Calculated properties

cubic K$_2$LuIrO$_6$ in Fm$\bar{3}$m was studied in r²SCAN, where its first-neighbor distance r(Ir–O) equals 1.89 Å, its first-neighbor distance r(Lu–O) equals 2.18 Å and its first-neighbor distance r(K–O) equals 2.88 Å.

Within r²SCAN, CsFe(CN)3 in Fm-3m is found to have a first-neighbor distance r(C–N) of 1.17 Å, a first-neighbor distance r(Fe–C) of 1.89 Å, a first-neighbor distance r(Fe–N) of 1.93 Å and a first-neighbor distance r(Cs–N) of 3.57 Å.

Within r²SCAN+rVV10, monoclinic BaRhBi in C2/m is found to have a first-neighbor distance r(Rh–Bi) of 2.68 Å and a first-neighbor distance r(Ba–Rh) of 3.11 Å.

Within r²SCAN, Ta2Ru5Ge in Pbam is found to have a first-neighbor distance r(Ru–Ge) of 2.54 Å and a first-neighbor distance r(Ta–Ru) of 2.64 Å.